Simulation summary

According to r2SCAN+rVV10, monoclinic Cs2RbTlCl4 (P2/m) has a m_e* of 0.71 m_0.
At the DFT (r2SCAN) level, cubic Mg4TeSe3 (P-43m) shows a m_e* of 0.26 m_0.
At the r2SCAN+rVV10 level, orthorhombic CsYZnTe2Se (Cmcm) shows a m_e* of 0.53 m_0.
According to rVV10, rhombohedral ScInSb2S6 (R3m) (remark: doubtful) has a m_e* of 0.57 m_0.
At the r2SCAN+U level, tusionite (MnSn(BO3)2) shows a m_e* of 0.62 m_0.
At the DFT (r2SCAN) level, tetragonal RbAgSe (P4/nmm) shows a m_e* of 0.18 m_0.
At the r2SCAN+rVV10 level, C18H10FeN6Pd (Pnnm) shows a m_e* of 2.60 m_0.
According to DFT (r2SCAN), monoclinic C5Cl3MnO5Sn (P21/c) (+2% equibiaxial strain in (001)) has a m_e* of 1.97 m_0.
At the EV93 level, CsKBi2O5 (P1) shows a m_e* of 1.33 m_0.
At the r2SCAN+rVV10 level, Rb3MgGe2Br9 (P-3m1) shows a m_e* of 0.30 m_0.
According to r2SCAN+rVV10, triclinic C16H14S2 (P-1) has a m_e* of 1.30 m_0.
According to r2SCAN+rVV10, Ba2FeSbS5 (Pnma) has a m_e* of 30.00 m_0.